Computed values

With r2SCAN+rVV10, we obtain for SbTeCl [P6₃mc, hexagonal] a cell volume V (6 atoms) of 187.2 Å³ and a volume per atom of 31.20 Å³.